tetragonal AsBi₂In₄Sb (I-4, No. 82) was studied in MACE-MPA-0 (machine-learned potential), where its lowest zone-center optical phonon frequency (negative if imaginary) equals 34.75 cm-1.